Simulation summary

formula	symmetry	system	theory	magnetic-ion character at the poorer band edge in DMFT, set to 0 if gapless or if a wide band determines the gap [%]	electronic heat capacity coefficient by DMFT [mJ/(mol K²)]
Co<sub>3</sub>In<sub>2</sub>RhTi<sub>2</sub>	Pn-3m	double counting: fixed, bands: r2scan, kelvin: 600	r2SCAN+DMFT at 600 K with a fixed double counting	0.00	39.2
Mn5Si3-type pentatitanium trisilicide (Ti5Si3)	-	-	PBEsol+DMFT at 600 K with a fixed double counting	0.00	12.96
FeNi<sub>2</sub>Si<sub>3</sub>V<sub>3</sub>	Amm2	double counting: fixed, bands: pbesol, kelvin: 600	PBEsol+DMFT at 600 K with a fixed double counting	0.00	43.2
Ti3NbIn2C2	P3m1	-	r2SCAN+DMFT at 600 K with a fixed double counting	0.00	4.64